Calculated properties

crystal & functional & remark & refractive index at 633 nm \\
\hline
amorphous Sn77Zn13Mg10 oxide & r2SCAN with HSE06's shift & a learned potential made the glass & 2.052 \\
amorphous 39SnO$_2$·31ZnO·30GeO$_2$ & r2SCAN with HSE06's shift & a learned potential made the glass & 1.967 \\
amorphous Si$_{29}$B$_{47}$N$_{16}$H$_8$ (at.%, density 2.179 g/cm³) & r2SCAN with HSE06's shift & a learned potential made the glass; this method failed a lab check: refractive index & 3.003 \\
amorphous Si$_{56}$C$_{10}$N$_{27}$H$_7$ (at.%, density 2.392 g/cm³) & r2SCAN with HSE06's shift & a learned potential made the glass; this method failed a lab check: refractive index & 2.926 \\
amorphous (SnO$_2$)$_{0.503}$(ZnO)$_{0.428}$(In$_2$O$_3$)$_{0.07}$ & r2SCAN with HSE06's shift & a learned potential made the glass & 2.068 \\
ZTO glass (Sn:Zn = 63:37) & r2SCAN with HSE06's shift & a learned potential made the glass & 2.071 \\
amorphous 70.6In$_2$O$_3$·12.8Ga$_2$O$_3$·16.5ZrO$_2$ & r2SCAN with HSE06's shift & a learned potential made the glass & 2.094 \\
amorphous (In$_2$O$_3$)$_{0.786}$(ZnO)$_{0.214}$ & r2SCAN with HSE06's shift & a learned potential made the glass & 2.181 \\
amorphous 72.7ZnO·20.3GeO$_2$·7In$_2$O$_3$ & r2SCAN with HSE06's shift & a learned potential made the glass & 1.995 \\